Computed values

Task: estimate the r2SCAN+rVV10 result for Pb3O2 (Pbcm).
Answer: net moment 0.00 μB per atom

Task: estimate the r2SCAN+rVV10 result for orthorhombic BrCl2CsZn (Pnma).
Answer: net moment 0.00 μB per atom

Q: What does HSE06 give for a (100) slab of tetragonal AuCo2Zr2 (P4/mbm) (3.4 Å film)?
A: The net moment is 0.22 μB per atom.

Q: What does r2SCAN give for α-Sn?
A: The net moment is 0.00 μB per atom.